Calculated properties

Within HSE06 + SOC, holes in Cu2B2SeS3 (space group C2) is found to have a Seebeck coefficient at 600 K (doping 1e+18 per cm³) of 596 μV/K, a Seebeck coefficient at 600 K (doping 1e+19 per cm³) of 400 μV/K, a Seebeck coefficient at 600 K (doping 1e+20 per cm³) of 225 μV/K and a Seebeck coefficient at 600 K (doping 1e+21 per cm³) of 117 μV/K.
Within HSE06 + SOC, positive charge carriers (holes) in triclinic CaBaAs2O7 (space group P-1) (remark: The holes are so heavy that they may hop rather than move in bands, which the calculation assumes) is found to have a Seebeck coefficient at 600 K (doping 1e+18 per cm³) of 801 μV/K, a Seebeck coefficient at 600 K (doping 1e+19 per cm³) of 602 μV/K, a Seebeck coefficient at 600 K (doping 1e+20 per cm³) of 404 μV/K and a Seebeck coefficient at 600 K (doping 1e+21 per cm³) of 205 μV/K.